DFT-r2SCAN gives Y5Ag2Sb in I4/mcm an imaginary part of the dielectric constant due to interband transitions at 0.5 eV of 58, an imaginary part of the dielectric constant due to interband transitions at 0.75 eV of 49, an imaginary part of the dielectric constant due to interband transitions at 1 eV of 39, an imaginary part of the dielectric constant due to interband transitions at 1.25 eV of 26, an imaginary part of the dielectric constant due to interband transitions at 1.5 eV of 19 and an imaginary part of the dielectric constant due to interband transitions at 2 eV of 11.
r2SCAN with HSE06 band edges predicts that an O vacancy (VO) in trigonal SrSnTeO₆ in P312 (under the most favorable growth conditions for the defect) (remark: further charges may be stable) has a defect formation energy at the valence band maximum (q = +2) of -2.34 eV, a defect formation energy at the valence band maximum (q = +1) of -0.40 eV and a defect formation energy at the valence band maximum (q = 0) of 1.95 eV.
PBE0 predicts that monoclinic H₂HgF₄ in C2/m (P = 3 GPa) has a theoretical min. direct gap of 5.247 eV.
r2SCAN+rVV10 with HSE06 band edges predicts that the Mo interstitial (Moᵢ) in cubic ZnTe has a number of unpaired electrons in the +3 charge state of 3, a number of unpaired electrons in the +2 charge state of 2, a number of unpaired electrons in the +1 charge state of 1 and a number of unpaired electrons in the 0 charge state of 0.00.
DFT-PBEsol gives tetragonal WNi₃ in I4/mmm a lowest optical phonon frequency at Γ (imaginary shown as negative) of 183.6 cm⁻¹, a phonon-limited basal-plane resistivity at 300 K of 16.06 μΩ-cm, a phonon resistivity ρph parallel to c at T = 300 K of 53.15 μΩ-cm, an electron-phonon mass enhancement parameter λ of 0.371 and a 300 K electron mean free path of 5.551 nm.
DFT-r2SCAN gives the (001) facet of triclinic Sr₄Hf₃SnO₁₂ in P1̄ (top layer Sr₂O₂, then 2 O and HfSn, from the bulk band edges) a surface ionization energy of 4.45 eV.
DFT-PBEsol gives Sc3Ru2Co in P4/mmm a volume per atom of 15.4 Å^3/atom.
HSE03 predicts that cubic Sr₃MgO₄ in Pm3̄m has a theoretical min. direct gap of 3.217 eV.
HSE06+BSE gives trigonal SrRhO₆Cl in P312 an energy of the first bright exciton of 2.600 eV.
DFT-HSE06 gives rhombohedral SrCu₆F₈ in R3̄ (+2.25% biaxial strain in (0001), no Poisson relaxation) a theoretical min. direct gap of 1.955 eV.
DFT-HSE06 predicts that CdSe in Fm-3m (-1% biaxial strain in the (001) plane) has a lowest optical phonon frequency at Γ (imaginary shown as negative) of 65.89 cm⁻¹.
r2SCAN shifted to the HSE06 gap predicts that orthorhombic RbHClF in Ima2 has a n(0) of 1.50, a high-frequency dielectric constant of 2.25, a refractive index n (λ = 589 nm) of 1.51, a static electronic birefringence of 0.036, a birefringence Δn at 589 nm of 0.037 and an Abbe number Vd of 59.